Within PBE+D3, ZnGa₂Te₄ in Aem2, orthorhombic is found to have a volume of the unit cell of 848.6 Å³, a number of atoms in the cell of 28 and a volume per atom of 30.31 Å³. Within r²SCAN+SOC, MoRu6 in C2/m is found to have a unit-cell volume (Z = 2) of 193.9 Å³. MgZn5Te6 in Pmm2 was studied in PET-OMAD-S+D3(BJ) (machine-learned potential), where its unit cell volume (12 atoms) equals 333.2 Å³ and its volume per atom equals 27.77 Å³. Within r²SCAN+rVV10, Ta2NiCSe in R-3m is found to have a unit-cell volume (hexagonal axes, 30 atoms) of 449.1 Å³. Within DFT (PBEsol), Ag₂Pt₅Cu in I4/mmm, tetragonal is found to have a volume of the conventional unit cell (Z = 2) of 239.2 Å³. Ta₂Ni in Fmmm, orthorhombic was studied in hybrid DFT (HSE06), where its volume of the conventional unit cell (12 atoms) equals 184.7 Å³ and its volume per atom equals 15.39 Å³. Within r²SCAN+rVV10, ZrIBr in C2/m, monoclinic is found to have a unit cell volume (12 atoms) of 347.2 Å³. Within hybrid DFT (HSE06), VSi in P2₁3, cubic is found to have a volume of the conventional unit cell (8 atoms) of 103.0 Å³.